[r2SCAN meta-GGA] La-Ni-Zn compound La₃Ni₂Zn₂ (space group C2/m, monoclinic): absorption cross section per unit volume of a small sphere in water from 400 to 700 nm = 19 μm²/μm³, absorption cross section per unit volume of a small sphere in water from 700 to 1350 nm = 5.1 μm²/μm³
[r2SCAN meta-GGA] Mg-Ni-Zn compound MgNiZn₄ (space group Pmma, orthorhombic): absorption cross section per unit volume of a small sphere in water from 400 to 700 nm = 11 μm²/μm³, absorption cross section per unit volume of a small sphere in water from 700 to 1350 nm = 4.0 μm²/μm³
[r2SCAN meta-GGA] scandium rhodium silicide (Sc₄Rh₇Si₆) (space group Im3̄m, cubic): absorption cross section per unit volume of a small sphere in water from 400 to 700 nm = 11 μm²/μm³, absorption cross section per unit volume of a small sphere in water from 700 to 1350 nm = 3.5 μm²/μm³
[r2SCAN meta-GGA] Mn-Rh-Al compound MnRh₄Al₃ (space group Pmmm, orthorhombic): absorption cross section per unit volume of a small sphere in water from 400 to 700 nm = 15 μm²/μm³, absorption cross section per unit volume of a small sphere in water from 700 to 1350 nm = 5.7 μm²/μm³
[r2SCAN meta-GGA] HgCd4O5 (space group C2/m): absorption cross section per unit volume of a small sphere in water from 400 to 700 nm = 8.1 μm²/μm³, absorption cross section per unit volume of a small sphere in water from 700 to 1350 nm = 1.0 μm²/μm³
[r2SCAN meta-GGA] PrAg2In (space group Fm-3m): absorption cross section per unit volume of a small sphere in water from 400 to 700 nm = 17 μm²/μm³, absorption cross section per unit volume of a small sphere in water from 700 to 1350 nm = 6.2 μm²/μm³
[r2SCAN meta-GGA] lanthanum lead antimonide (La₅Pb₃Sb) (space group P6₃/mcm, hexagonal): absorption cross section per unit volume of a small sphere in water from 400 to 700 nm = 15 μm²/μm³, absorption cross section per unit volume of a small sphere in water from 700 to 1350 nm = 5.7 μm²/μm³
[r2SCAN meta-GGA] yttrium manganese silicide (Y₂MnSi) (space group Amm2, orthorhombic): absorption cross section per unit volume of a small sphere in water from 400 to 700 nm = 18 μm²/μm³, absorption cross section per unit volume of a small sphere in water from 700 to 1350 nm = 5.1 μm²/μm³
[r2SCAN meta-GGA] potassium platinum germanide (KPtGe₂) (space group Cmcm, orthorhombic): absorption cross section per unit volume of a small sphere in water from 400 to 700 nm = 23 μm²/μm³, absorption cross section per unit volume of a small sphere in water from 700 to 1350 nm = 7.4 μm²/μm³
[r2SCAN meta-GGA] Ni4PtCu (space group Cmmm): absorption cross section per unit volume of a small sphere in water from 400 to 700 nm = 16 μm²/μm³, absorption cross section per unit volume of a small sphere in water from 700 to 1350 nm = 3.2 μm²/μm³
[r2SCAN meta-GGA] yttrium nickel indium silicide (Y₂Ni₄InSi₃) (space group P4̄m2, tetragonal): absorption cross section per unit volume of a small sphere in water from 400 to 700 nm = 22 μm²/μm³, absorption cross section per unit volume of a small sphere in water from 700 to 1350 nm = 8.0 μm²/μm³
[r2SCAN+rVV10] niobium trisulfide (NbS₃) (space group P2₁/m, monoclinic): absorption cross section per unit volume of a small sphere in water from 400 to 700 nm = 14 μm²/μm³, absorption cross section per unit volume of a small sphere in water from 700 to 1350 nm = 4.2 μm²/μm³
[r2SCAN meta-GGA] Y-Mg-Pt compound YMg₄Pt₁₅ (space group P4/mmm, tetragonal): absorption cross section per unit volume of a small sphere in water from 400 to 700 nm = 12 μm²/μm³, absorption cross section per unit volume of a small sphere in water from 700 to 1350 nm = 4.7 μm²/μm³
[r2SCAN meta-GGA] Ta-V-Al compound TaV₂Al₄ (space group I4/mmm, tetragonal): absorption cross section per unit volume of a small sphere in water from 400 to 700 nm = 11 μm²/μm³, absorption cross section per unit volume of a small sphere in water from 700 to 1350 nm = 4.0 μm²/μm³
[r2SCAN meta-GGA] Y₃Mg₃CuZnGa (space group P6̄, hexagonal): absorption cross section per unit volume of a small sphere in water from 400 to 700 nm = 22 μm²/μm³, absorption cross section per unit volume of a small sphere in water from 700 to 1350 nm = 5.7 μm²/μm³
[r2SCAN meta-GGA] nickel ruthenium silicide (NiRuSi) (space group Pnma, orthorhombic): absorption cross section per unit volume of a small sphere in water from 400 to 700 nm = 13 μm²/μm³, absorption cross section per unit volume of a small sphere in water from 700 to 1350 nm = 5.2 μm²/μm³
[r2SCAN+rVV10] Y₄AlTeSe₂ (space group P2/m, monoclinic): absorption cross section per unit volume of a small sphere in water from 400 to 700 nm = 25 μm²/μm³, absorption cross section per unit volume of a small sphere in water from 700 to 1350 nm = 10 μm²/μm³
[r2SCAN meta-GGA] Hf-V-Ir compound HfVIr (space group Imma, orthorhombic): absorption cross section per unit volume of a small sphere in water from 400 to 700 nm = 11 μm²/μm³, absorption cross section per unit volume of a small sphere in water from 700 to 1350 nm = 3.9 μm²/μm³
[r2SCAN meta-GGA] Sc5CoIr4 (space group P4/mmm): absorption cross section per unit volume of a small sphere in water from 400 to 700 nm = 20 μm²/μm³, absorption cross section per unit volume of a small sphere in water from 700 to 1350 nm = 4.1 μm²/μm³
[r2SCAN meta-GGA] Mg3Pd2AuGa3 (space group P-62m): absorption cross section per unit volume of a small sphere in water from 400 to 700 nm = 19 μm²/μm³, absorption cross section per unit volume of a small sphere in water from 700 to 1350 nm = 2.9 μm²/μm³
[r2SCAN meta-GGA] Ti-Nb-Sn compound TiNb₂Sn (space group P4₂/mmc, tetragonal): absorption cross section per unit volume of a small sphere in water from 400 to 700 nm = 13 μm²/μm³, absorption cross section per unit volume of a small sphere in water from 700 to 1350 nm = 4.7 μm²/μm³
[r2SCAN meta-GGA] Sc-Ni-Bi compound Sc₂Ni₂Bi (space group P4/mbm, tetragonal): absorption cross section per unit volume of a small sphere in water from 400 to 700 nm = 14 μm²/μm³, absorption cross section per unit volume of a small sphere in water from 700 to 1350 nm = 3.8 μm²/μm³
[r2SCAN+rVV10] TiSnSe3 (space group P21/m): absorption cross section per unit volume of a small sphere in water from 400 to 700 nm = 12 μm²/μm³, absorption cross section per unit volume of a small sphere in water from 700 to 1350 nm = 5.3 μm²/μm³
[r2SCAN meta-GGA] titanium molybdenum silicide (Ti₂Mo₄Si₅) (space group Ibam, orthorhombic): absorption cross section per unit volume of a small sphere in water from 400 to 700 nm = 12 μm²/μm³, absorption cross section per unit volume of a small sphere in water from 700 to 1350 nm = 4.6 μm²/μm³